Crystal & Method & Remark & Density [g/cm³] & Mean coordination & Mean bond length [Å] & Formation energy [eV/atom] \\
\hline
amorphous Fe58P23Si19 & DFT (r2SCAN) & a learned potential made the glass & 6.347 & 10.945 & 2.507 & -0.135 \\